* chalcopyrite CuAlS2 (I-42d): r²SCAN compliances at 0 K (S11 + S12) 10.1 1/TPa, compliances at 0 K (S13) -5.96 1/TPa, compliances at 0 K (S33) 15.3 1/TPa
* litharge (PbO): r2SCAN+rVV10 compliances at 0 K (S11 + S12) 8.51 1/TPa, compliances at 0 K (S13) -6.96 1/TPa, compliances at 0 K (S33) 55.9 1/TPa
* YOF (#62): r²SCAN compliances at 0 K (S11) 5.76 1/TPa, compliances at 0 K (S22) 6.83 1/TPa, compliances at 0 K (S33) 8.33 1/TPa, compliances at 0 K (S12) -0.97 1/TPa, compliances at 0 K (S13) -2.10 1/TPa, compliances at 0 K (S23) -3.44 1/TPa
* α-SnO: r2SCAN+rVV10 compliances at 0 K (S11 + S12) 5.31 1/TPa, compliances at 0 K (S33) 27.6 1/TPa
* olivine-type Mg2SiSe4: r²SCAN compliances at 0 K (S11) 16.5 1/TPa, compliances at 0 K (S22) 16.9 1/TPa, compliances at 0 K (S33) 9.27 1/TPa, compliances at 0 K (S12) -6.38 1/TPa, compliances at 0 K (S13) -2.20 1/TPa, compliances at 0 K (S23) -2.23 1/TPa
* Fe3GaGe2 (#191): r²SCAN compliances at 0 K (S11 + S12) 3.22 1/TPa, compliances at 0 K (S13) -0.61 1/TPa, compliances at 0 K (S33) 4.13 1/TPa